Calculated properties

Sn2HgMgAs4 (space group I-4) | r2SCAN+rVV10 | largest eigenvalue of κ_lat (r2SCAN, phonon BTE, T = 300 K): 2.57 W m-1 K-1
Mg3N2 (space group R-3c), temperature: 300 | r2SCAN | largest eigenvalue of κ_lat (r2SCAN, phonon BTE, T = 300 K): 17.35 W m-1 K-1 | isotropic average of the lattice thermal conductivity tensor at 300 K without isotopic disorder (phonon Boltzmann equation, r2SCAN meta-GGA): 17.09 W m-1 K-1 | r2SCAN BTE 4ph share of heat-carrying phonon scattering at T = 300 K: 2.9 % | phonon MFP at 50% of cumulative κ_L at 300 K from the Boltzmann transport equation with r2SCAN: 39.6 nm | BTE-calculated LTC along the a axis at 300 K using r2SCAN: 15.76 W m-1 K-1 | b-axis lattice thermal conductivity at 300 K from the Boltzmann transport equation with r2SCAN: 15.76 W m-1 K-1
Al2KGeAs (space group P2/m) | r2SCAN+rVV10 | largest eigenvalue of κ_lat (r2SCAN, phonon BTE, T = 300 K): 8.20 W m-1 K-1
GaInCu2O4 (space group P-3m1) | r2SCAN | largest eigenvalue of κ_lat (r2SCAN, phonon BTE, T = 300 K): 21.44 W m-1 K-1 | r2SCAN isotope effect P = (κ_pure − κ_nat)/κ_nat on the lattice thermal conductivity at 300 K: 1.83 %
2H-SnS2 (space group P-3m1) | r2SCAN+rVV10 | largest eigenvalue of κ_lat (r2SCAN, phonon BTE, T = 300 K): 16.14 W m-1 K-1
Nb3HfO6 (space group R-3), temperature: 300 | r2SCAN | largest eigenvalue of κ_lat (r2SCAN, phonon BTE, T = 300 K): 15.18 W m-1 K-1 | isotropic average of the lattice thermal conductivity tensor at 300 K without isotopic disorder (phonon Boltzmann equation, r2SCAN meta-GGA): 14.01 W m-1 K-1 | r2SCAN BTE 4ph share of heat-carrying phonon scattering at T = 300 K: 2.3 % | phonon MFP at 50% of cumulative κ_L at 300 K from the Boltzmann transport equation with r2SCAN: 153.6 nm | BTE-calculated LTC along the a axis at 300 K using r2SCAN: 13.39 W m-1 K-1 | b-axis lattice thermal conductivity at 300 K from the Boltzmann transport equation with r2SCAN: 13.39 W m-1 K-1
HgGa4As4Se (space group R3m) | r2SCAN+rVV10 | largest eigenvalue of κ_lat (r2SCAN, phonon BTE, T = 300 K): 5.11 W m-1 K-1
MgCd4Te5 (space group I-4m2) | r2SCAN+rVV10 | largest eigenvalue of κ_lat (r2SCAN, phonon BTE, T = 300 K): 3.77 W m-1 K-1